When MoMnRhGe (F-43m) is calculated with DFT-r2SCAN, the partial DOS of Mo 4d states at E_F per eV and Mo atom is 0.84, the partial DOS of Mn 3d states at E_F per eV and Mn atom is 0.14, the partial DOS of Rh 4d states at E_F per eV and Rh atom is 0.53, the partial DOS of Ge 4s states at E_F per eV and Ge atom is 0.017 and the partial DOS of Ge 4p states at E_F per eV and Ge atom is 0.11. We ran DFT-r2SCAN on cubic Sc3GeN (Pm-3m) and found that its partial DOS of Sc 3d states at E_F per eV and Sc atom is 0.82, its partial DOS of Ge 4s states at E_F per eV and Ge atom is 0.016, its partial DOS of Ge 4p states at E_F per eV and Ge atom is 0.12 and its partial DOS of N 2p states at E_F per eV and N atom is 0.050. We ran DFT-r2SCAN on Hf2RuGa2 (P4/mbm) and found that its partial DOS of Hf 5d states at E_F per eV and Hf atom is 0.45, its partial DOS of Ru 4d states at E_F per eV and Ru atom is 0.48, its partial DOS of Ga 4s states at E_F per eV and Ga atom is 0.007 and its partial DOS of Ga 4p states at E_F per eV and Ga atom is 0.11. We ran DFT-r2SCAN on monoclinic Al3Au2Ba (C2/m) and found that its partial DOS of Ba 5d states at E_F per eV and Ba atom is 0.58, its partial DOS of Au 5d states at E_F per eV and Au atom is 0.071 and its partial DOS of Al 3p states at E_F per eV and Al atom is 0.31.